DFT results

Calculations on monoclinic Tl2Re3S6 (C2/c, no. 15) with r²SCAN yield an energy above hull of 0.0 meV/atom, a cohesive energy of 4.68 eV/atom, a density of 7.92 g/cm³ and a formation energy with spin-orbit coupling of -0.580 eV/atom.